Simulation summary

| crystal | symmetry | functional | result |
|---|---|---|---|
| tetragonal Sr₂PdH₄ | I4/mmm | r2SCAN meta-GGA | cell volume V 209.4 Å³; number of formula units Z 2 |
| tetragonal Mg₂Ru₂Ge | P4/mbm | r2SCAN meta-GGA | conventional cell volume (10 atoms) 166.3 Å³ |
| monoclinic HfTaTe₄ | P2/m | rev-vdW-DF2 | unit cell volume (Z = 1) 168.4 Å³ |
| tetragonal PbSnSeTe | P4/mmm | DFT (PBE) | unit cell volume 128.9 Å³; number of atoms in the cell 4; volume per atom 32.23 Å³ |